Within vdW-DF-cx, La₂CdCuSi₂ (space group P6̄m2) is found to have a formation energy of -0.52 eV/atom.